Calculated properties

Bi3ScO6 [R-3, #148] / strained cells' stresses (r2SCAN+rVV10) / P-wave modulus (AMSET input): 131 GPa